First-principles data

compound  symmetry  system  theory  remark  result
Cu2MnGeS4  I-42m, No. 121  at a temperature of 300 K  DFT-r2SCAN  -  lattice thermal conductivity κL of an individual 100 nm crystallite along the a axis 3.3 W m⁻¹ K⁻¹; lattice contribution to the thermal conductivity along b within one grain of size 100 nm 3.3 W m⁻¹ K⁻¹; single-grain lattice thermal conductivity κl (c axis, 100 nm grain) 2.8 W m⁻¹ K⁻¹
TaNb5Pt2  P-4m2  -  DFT-r2SCAN  -  ħω_p 2.51 eV; Fermi-surface rms average of vF 1.86 ×10⁵ m/s; λ × ρ0 16.5 ×10⁻¹⁶ Ω m²; minimum plasma energy ħω_p 2.48 eV; ħω_p (max) 2.53 eV; product of bulk resistivity and mean free path (ρ0λ) along the optimal axis 16.3 ×10⁻¹⁶ Ω m²
Ag5Al3  P-1, No. 2  -  DFT-r2SCAN  -  ε′(633 nm) -17; imaginary part of the dielectric constant at a wavelength of 633 nm 23
Ni5Cu2SiB2  P4/mbm, No. 127  -  DFT-r2SCAN  -  maximum ρλ over the transport axes 23.4 ×10⁻¹⁶ Ω m²
InAl2N3  Cc, No. 9  -  DFT-r2SCAN  -  frequency of the strongest IR mode 606 cm⁻¹; IR intensity of the most intense mode 1281 km/mol; IR intensity summed over all modes 6005 km/mol; maximum polar-mode LO frequency ωLO 834 cm⁻¹
Cu4Zn4Al  I4/mmm, No. 139  -  DFT-r2SCAN  -  ⟨q_Bader⟩(Cu) -0.22 e; ⟨q_Bader⟩(Zn) -0.06 e; ⟨q_Bader⟩(Al) 1.12 e
CaFeIn3O4  R3m, No. 160  -  DFT-r2SCAN  the magnetic order is undecided  magnetization M 0.3 μ_B/atom
fcc Cu(110)/hexagonal Re(10-11) junction, coincidence cell 3  -  -  r2SCAN+rVV10  -  separation work 3.99 J m⁻²; minimum interfacial distance 2.41 Å; contact potential Vc -0.651 eV
Ag5IF4  C2/m, No. 12  -  DFT-r2SCAN  -  average QTAIM atomic volume of Ag 17.5 Å3; average QTAIM atomic volume of I 29.5 Å3; average QTAIM atomic volume of F 12.1 Å3
SnSi4C  Imm2  (100) surface, 3.6 Å film  DFT-r2SCAN  -  CBM depth below vacuum 3.9 eV
RbBe2PH2  Cmcm  -  DFT-r2SCAN  -  square root of the per-axis mean-square displacement (MSD) of Rb at 0 K 0.055 Å; square root of the per-axis mean-square displacement (MSD) of Be at 0 K 0.071 Å; square root of the per-axis mean-square displacement (MSD) of P at 0 K 0.055 Å; square root of the per-axis mean-square displacement (MSD) of H at 0 K 0.137 Å
Sr2Pd4ZnSi3  P-4m2  -  LAK  doubtful: it includes the strain energy of another functional's geometry  formation enthalpy -0.6 eV atom⁻¹